Calculated properties

NH4AsO2 in P21/c, (10-1) face, terminated by HAs over HO2 by r2SCAN+rVV10 => filled surface states above valence top 0.27 eV, tensile surface stress averaged over directions 0.2 N/m
ZnLaB5O10 in P21/c, (10-1) face, terminated by O over O, B (out of BO2), 2 O (out of BO2), O, B, BO, Zn, B and LaO3 by DFT (r2SCAN) => filled surface states above valence top 0.70 eV, empty surface states below conduction bottom 0.37 eV, tensile surface stress averaged over directions 0.4 N/m
pyrochlore Ti2Y2O7, (110) face, terminated by a half layer of YTi over 2 O by DFT (r2SCAN) => filled surface states above valence top 0.21 eV, tensile surface stress averaged over directions 1.6 N/m
MgO in Fm-3m, (210) face, terminated by a half layer of MgO over MgO by DFT (r2SCAN) => filled surface states above valence top 0.21 eV, empty surface states below conduction bottom 1.75 eV, tensile surface stress averaged over directions 1.8 N/m
Pb2MgTeO6 in Fm-3m, (111) surface, ending in half a plane of Mg over PbO3 by DFT (r2SCAN) => filled surface states above valence top 0.16 eV, tensile surface stress averaged over directions -1.6 N/m
YCd4O10B3 in Cm, (010) face, terminated by O over B by DFT (r2SCAN) => filled surface states above valence top 0.90 eV, tensile surface stress averaged over directions -0.5 N/m
BaGe2F6 in C2/c, (11-1) face, terminated by F over Ge (out of GeF), F (out of GeF), F and Ge by DFT (r2SCAN) => filled surface states above valence top 0.30 eV, tensile surface stress averaged over directions 0.1 N/m
Nd3NaGeS7 in P63, (11-20) face, terminated by Nd over S by DFT (r2SCAN) (remark: 4f levels left out) => filled surface states above valence top 0.41 eV, empty surface states below conduction bottom 0.57 eV, tensile surface stress averaged over directions 0.0 N/m
InMg2AgTe4 in I-42m, (101) face, terminated by a half layer of Ag over Te by r2SCAN+rVV10 => filled surface states above valence top 0.24 eV, tensile surface stress averaged over directions 0.0 N/m